A complex of a fluorine dopant on an oxygen site and an indium dopant on a tin site in α-SnO was studied in r2SCAN meta-GGA, where its binding energy of the complex (positive = bound) for F$_\text{O}^{•}$ + In$_\text{Sn}$′ ⇌ (F$_\text{O}$-In$_\text{Sn}$)$^{×}$ equals 0.37 eV.

A complex of an indium dopant on a gallium site and a zinc dopant on a gallium site in GaN was studied in HSE06 hybrid DFT, where its binding energy of the complex (positive = bound) for In$_\text{Ga}^{×}$ + Zn$_\text{Ga}^{×}$ ⇌ (In$_\text{Ga}$-Zn$_\text{Ga}$)$^{×}$ equals 0.04 eV and its binding energy of the complex (positive = bound) for In$_\text{Ga}^{×}$ + Zn$_\text{Ga}$′ ⇌ (In$_\text{Ga}$-Zn$_\text{Ga}$)′ equals -0.01 eV.